DFT results

crystal  system  theory  remark  result
Al incorporated on Ge or Si sites at the boundary between the Ge layer and the underlying Si(111)  1.95 × 10¹⁴ atoms per square centimeter  r2SCAN  -  ΔE vs. main interface site (Si site, Si interior) 0.60 eV; energy for Si-site substitution in the sixth atomic plane of Si with respect to the main interfacial site 0.59 eV; site energy when replacing a host atom in the third silicon atomic layer, with the main interface site taken as zero 0.53 eV; energy at the substitutional site in the second Si atomic layer relative to the main interface site 0.45 eV; relative energy when substituting for Si in the first Si atomic layer (main interface site = 0) 0.32 eV; relative energy when substituting for Ge in the first Ge atomic layer (main interface site = 0) 0.10 eV
Al in place of Ge at the interface of GeO2 on Ge(001)  1.55×10¹⁴ per cm²  HSE06  a nearly equal site gives another shift; energies inside the insulator are largely the cost of charging the slab; a lone dopant may differ; an idealized interface; this method failed its lab check  ΔE vs. main interface site (Ge site, Ge interior) 2.57 eV; energy difference between the Ge-substitutional interface site and the main interface site (former minus latter) 0.00 eV
Cu_i at the In$_{0.5}$Al$_{0.5}$P/In$_{0.5}$Ga$_{0.5}$P(001) heterointerface  1.55 × 10¹⁴ atoms per square centimeter  HSE06  -  energy of an interstitial in bulk In$_{0.5}$Ga$_{0.5}$P relative to the main interface site 0.07 eV; E(interstitial at interface) − E(main interface site) 0.00 eV; energy of an interstitial in bulk In$_{0.5}$Al$_{0.5}$P relative to the main interface site -0.01 eV
C54-TiSi$_2$(010) contact on Si(001) with W_Ti at the interface  1.35 × 10¹⁴ atoms per square centimeter  r2SCAN  the contact is strongly strained; an idealized interface; this method failed its lab check  energy of an interstitial in bulk Si relative to the main interface site 3.99 eV; energy change on moving the impurity from the main interface site to a substitutional Ti site in the second atomic plane of C54-TiSi$_2$ 0.00 eV; relative energy of the substitutional impurity on the Ti site in the third atomic layer of C54-TiSi$_2$, referenced to the main interface site 0.45 eV; energy relative to the main interface site (in place of Ti, in the fourth atomic layer of C54-TiSi2) 0.27 eV; relative energy of a dopant substituting for Ti in bulk C54 TiSi$_2$ (main interface site = 0) -0.09 eV
C54-TiSi$_2$(311) contact on Si(111) with Sc_Ti at the interface  1.3 × 10¹⁴ atoms per square centimeter  HSE06  the contact is strongly strained; an idealized interface; the same calculation in r2SCAN failed its lab check  site preference energy relative to the main interface site, Ti-substitutional, first atomic layer of C54-TiSi$_2$ 0.00 eV; relative energy of a dopant substituting for Ti in bulk C54 TiSi$_2$ (main interface site = 0) 0.63 eV
Ga in place of Ge at the interface of GeO2 on Ge(111)  1.79×10¹⁴ per cm²  HSE06  energies inside the insulator are largely the cost of charging the slab; an idealized interface; this method failed its lab check  ΔE vs. main interface site (Ge site, Ge interior) 0.22 eV; relative energy when substituting for Ge in the first Ge atomic layer (main interface site = 0) 0.00 eV
Si$_{0.75}$Ge$_{0.25}$ on (001) Si with Te substitution for either Ge or Si at the interface  1.69 × 10¹⁴ atoms per square centimeter  r2SCAN  the alloy is an ordered stand-in  ΔE (substituting for Si in Si$_{0.75}$Ge$_{0.25}$ atomic layer 2, relative to the main interface site) 0.04 eV; E$_{rel}$ (Ge site, Si$_{0.75}$Ge$_{0.25}$ interior, main interface site = 0) 0.21 eV; E$_{rel}$ (Si site, Si$_{0.75}$Ge$_{0.25}$ interior, main interface site = 0) 0.03 eV
InAs/GaSb(001) heterostructure with an interfacial Sb atom replaced by N  1.33 × 10¹⁴ atoms per square centimeter  r2SCAN  -  E$_{rel}$ (Sb site, GaSb interior, main interface site = 0) 0.32 eV; energy at the Sb site in the seventh atomic layer of GaSb relative to the main interface site 0.33 eV; E(Sb site, GaSb atomic layer 3) − E(main interface site) 0.35 eV; energy change on moving the impurity from the main interface site to the Sb site in the first atomic layer of GaSb 0.00 eV
Ag/GaAs junction, Ag(110) on GaAs(110), with C_As at the interface  2.2 × 10¹⁴ atoms per square centimeter  HSE06  a lone dopant may differ; an idealized interface; the same calculation in r2SCAN failed its lab check on Si and Ge  E$_{rel}$ (As site, GaAs interior, main interface site = 0) 0.67 eV; ΔE (substituting for As in GaAs atomic layer 2, relative to the main interface site) 0.00 eV